First-principles data

Compound	Space group	Case	Method	Result
Ga0.5Fe0.5N	F-43m	random alloy	r²SCAN	site-averaged size of the atomic-sphere spin moment on iron 3.36 μ_B
Ni$_{0.125}$Mg$_{0.875}$O	Fm$\bar{3}$m, cubic	random solid solution	r2SCAN+U	site-averaged size of the atomic-sphere spin moment on nickel 1.69 μ_B
LuV0.75Co0.25O3	Pnma	random alloy	r2SCAN+U	site-averaged size of the atomic-sphere spin moment on vanadium 1.28 μ_B; site-averaged size of the atomic-sphere spin moment on cobalt 2.15 μ_B
Cr0.75Mo0.25	Im-3m	random alloy	r²SCAN	site-averaged size of the atomic-sphere spin moment on chromium 2.36 μ_B; site-averaged size of the atomic-sphere spin moment on molybdenum 0.88 μ_B